Simulation summary

r2SCAN gives Sr$_{2}$CrPaS$_{6}$ [P2$_{1}$/c, No. 14] a vibrational contribution to the free energy at 50 K of 34 meV/atom, a vibrational contribution to the free energy at 100 K of 31 meV/atom, a vibrational contribution to the free energy at 200 K of 13 meV/atom, a vibrational contribution to the free energy at 298 K of -16 meV/atom, a vibrational contribution to the free energy at 600 K of -145 meV/atom and a vibrational contribution to the free energy at 1000 K of -375 meV/atom.
r2SCAN+rVV10 predicts that Zn(NO$_{3}$)$_{2}$·2H$_{2}$O [P2$_{1}$/c, No. 14] has a vibrational contribution to the free energy at 50 K of 156 meV/atom, a vibrational contribution to the free energy at 100 K of 154 meV/atom, a vibrational contribution to the free energy at 200 K of 146 meV/atom, a vibrational contribution to the free energy at 298 K of 133 meV/atom, a vibrational contribution to the free energy at 600 K of 64 meV/atom and a vibrational contribution to the free energy at 1000 K of -71 meV/atom.
r2SCAN gives LiHoP$_{4}$O$_{12}$ [C2/c, No. 15] a vibrational contribution to the free energy at 50 K of 99 meV/atom, a vibrational contribution to the free energy at 100 K of 97 meV/atom, a vibrational contribution to the free energy at 200 K of 90 meV/atom, a vibrational contribution to the free energy at 298 K of 77 meV/atom, a vibrational contribution to the free energy at 600 K of 8 meV/atom and a vibrational contribution to the free energy at 1000 K of -134 meV/atom.
r2SCAN predicts that Ba$_{2}$GeS$_{3}$F$_{2}$ [Pnma, No. 62] has a vibrational contribution to the free energy at 50 K of 35 meV/atom, a vibrational contribution to the free energy at 100 K of 31 meV/atom, a vibrational contribution to the free energy at 200 K of 13 meV/atom, a vibrational contribution to the free energy at 298 K of -15 meV/atom, a vibrational contribution to the free energy at 600 K of -143 meV/atom and a vibrational contribution to the free energy at 1000 K of -373 meV/atom.
r2SCAN+rVV10 gives K$_{4}$PtAs$_{2}$ [R$\bar{3}$m, No. 166] a vibrational contribution to the free energy at 50 K of 18 meV/atom, a vibrational contribution to the free energy at 100 K of 10 meV/atom, a vibrational contribution to the free energy at 200 K of -20 meV/atom, a vibrational contribution to the free energy at 298 K of -62 meV/atom, a vibrational contribution to the free energy at 600 K of -235 meV/atom and a vibrational contribution to the free energy at 1000 K of -525 meV/atom.
r2SCAN gives K$_{2}$S$_{2}$O$_{7}$ [C2/c, No. 15] a vibrational contribution to the free energy at 50 K of 86 meV/atom, a vibrational contribution to the free energy at 100 K of 83 meV/atom, a vibrational contribution to the free energy at 200 K of 70 meV/atom, a vibrational contribution to the free energy at 298 K of 50 meV/atom, a vibrational contribution to the free energy at 600 K of -43 meV/atom and a vibrational contribution to the free energy at 1000 K of -217 meV/atom.
r2SCAN gives IrSbTe [P2$_{1}$3, No. 198] a vibrational contribution to the free energy at 50 K of 28 meV/atom, a vibrational contribution to the free energy at 100 K of 25 meV/atom, a vibrational contribution to the free energy at 200 K of 5 meV/atom, a vibrational contribution to the free energy at 298 K of -25 meV/atom, a vibrational contribution to the free energy at 600 K of -162 meV/atom and a vibrational contribution to the free energy at 1000 K of -404 meV/atom.
r2SCAN+rVV10 gives ordered MgTe$_{0.5}$Se$_{0.5}$ [Cm, No. 8] a vibrational contribution to the free energy at 50 K of 32 meV/atom, a vibrational contribution to the free energy at 100 K of 27 meV/atom, a vibrational contribution to the free energy at 200 K of 6 meV/atom, a vibrational contribution to the free energy at 298 K of -26 meV/atom, a vibrational contribution to the free energy at 600 K of -165 meV/atom and a vibrational contribution to the free energy at 1000 K of -408 meV/atom.